{"formula": "YVO2Se2", "sg": "P-4m2", "xc": "MACE-MPA-0 (machine-learned potential)", "remark": "doubtful: it relaxed to a cell whose proportions differ from the given one's by over 8%", "unit cell volume [Å³]": 138.5, "number of atoms in the cell": 6}
{"formula": "WO3", "sg": "P-421m, no. 113", "xc": "r²SCAN", "unit cell volume [Å³]": 572.4, "number of atoms in the cell": 40, "volume per atom [Å³]": 14.31}
{"formula": "Ba16PrSc7Mo8O48", "sg": "Fmmm, no. 69", "xc": "r²SCAN+U", "unit cell volume [Å³]": 4499, "number of atoms in the cell": 320}
{"formula": "ZrTaC2", "sg": "P4/mmm, no. 123", "xc": "MACE-MPA-0 (machine-learned potential)", "unit cell volume (4 atoms) [Å³]": 48.20}
{"formula": "TiWN2", "sg": "P4/mmm, no. 123", "xc": "r²SCAN", "volume of the conventional unit cell [Å³]": 39.36, "number of atoms in the cell": 4}
{"formula": "HfP2S6", "sg": "Fdd2, no. 43", "xc": "r²SCAN", "volume of the conventional unit cell [Å³]": 1992, "number of formula units Z": 8}
{"formula": "NbV5C3", "sg": "C2/m, no. 12", "xc": "r²SCAN", "volume of the conventional unit cell (36 atoms) [Å³]": 418.0}
{"formula": "LiAg2HS2", "sg": "R3m, no. 160", "xc": "GGA-PBE", "unit cell volume (hexagonal axes, Z = 3) [Å³]": 327.1}
{"formula": "SrMg2RhZn", "sg": "P4/mmm, no. 123", "xc": "r²SCAN", "unit cell volume [Å³]": 121.0, "number of formula units Z": 1, "volume per atom [Å³]": 24.19}
{"formula": "CuLi2IrH6", "sg": "P-3m1, no. 164", "xc": "SG4", "cell volume V [Å³]": 93.83, "number of formula units Z": 1}
{"formula": "TiCu2", "sg": "Cmcm, no. 63", "xc": "r²SCAN+rVV10", "unit-cell volume [Å³]": 155.1, "number of atoms in the cell": 12}
{"formula": "HfS2", "sg": "R-3m, no. 166", "xc": "DFT-LDA", "cell volume V (hexagonal axes) [Å³]": 377.7, "number of formula units Z": 6, "volume per atom [Å³]": 20.99}
{"formula": "C10H8CoN6O4S2", "sg": "P-1", "xc": "r²SCAN+rVV10", "volume of the unit cell [Å³]": 337.0, "number of formula units Z": 1, "volume per atom [Å³]": 10.87}
{"formula": "Zn2As2O7", "sg": "C2/m", "xc": "HSE", "cell volume V (22 atoms) [Å³]": 263.8}
{"formula": "WCu4Al3", "sg": "P4/mmm, no. 123", "xc": "GGA-PBEsol", "unit-cell volume (Z = 1) [Å³]": 103.3}
{"formula": "B1 KF", "xc": "PBEsol+D3(BJ)", "volume of the conventional unit cell (Z = 4) [Å³]": 142.7}
{"formula": "Y4N3", "sg": "I4/mmm, no. 139", "xc": "r²SCAN", "cell volume V (Z = 2) [Å³]": 237.7}
{"formula": "Ni4Si3", "sg": "Pmc21, no. 26", "xc": "r²SCAN", "unit cell volume (Z = 4) [Å³]": 319.5}
{"formula": "NaGeI3", "sg": "R3c, no. 161", "xc": "r²SCAN+rVV10", "unit cell volume (hexagonal axes) [Å³]": 1089, "number of formula units Z": 6}
{"formula": "Ag4InBi3Sb4", "sg": "Pm, no. 6", "xc": "SG4", "unit cell volume [Å³]": 287.0, "number of formula units Z": 1, "volume per atom [Å³]": 23.92}
{"formula": "HfGe4SiN8", "sg": "R3m, no. 160", "xc": "SevenNet-0 (machine-learned potential)", "volume of the unit cell (hexagonal axes) [Å³]": 443.2, "number of atoms in the cell": 42}
{"formula": "V6CuPd", "sg": "Pm-3", "xc": "DFT-LDA", "volume of the unit cell (8 atoms) [Å³]": 101.2}
{"formula": "CdZnS2", "sg": "P3m1, no. 156", "xc": "GGA-PBEsol", "conventional cell volume [Å³]": 87.69, "number of formula units Z": 1}
{"formula": "Cu2SnSb", "sg": "R-3m, no. 166", "xc": "GGA-PBEsol", "unit cell volume (hexagonal axes, Z = 3) [Å³]": 228.5}
{"formula": "Cm2Tl3Pb3", "sg": "Pmmm, no. 47", "xc": "r²SCAN", "volume of the conventional unit cell [Å³]": 225.4, "number of atoms in the cell": 8}
{"formula": "K3Sc3ZrSe8", "sg": "R-3m, no. 166", "xc": "r²SCAN+rVV10", "volume of the conventional unit cell (hexagonal axes) [Å³]": 1216, "number of formula units Z": 3}
{"formula": "ordered Sn0.625Ge0.125Si0.25", "sg": "Cm, no. 8", "xc": "GGA-PBE", "unit cell volume [Å³]": 488.7, "number of atoms in the cell": 16}
{"formula": "Nb2WB6", "sg": "R-3m, no. 166", "xc": "r²SCAN", "cell volume V (hexagonal axes, 27 atoms) [Å³]": 244.7}
{"formula": "Ca5Al5Sn", "sg": "P-6m2", "xc": "r²SCAN", "volume of the conventional unit cell [Å³]": 277.9, "number of atoms in the cell": 11}
{"formula": "K3Co8Te8", "sg": "P4/mmm, no. 123", "xc": "r²SCAN", "unit-cell volume (Z = 1) [Å³]": 505.0}
{"formula": "UNi4Zn", "sg": "F-43m, no. 216", "xc": "r²SCAN", "unit-cell volume (Z = 4) [Å³]": 319.2}
{"formula": "BaGaSn", "sg": "P-6m2, no. 187", "xc": "r²SCAN", "unit-cell volume (Z = 2) [Å³]": 191.0, "volume per atom [Å³]": 31.84}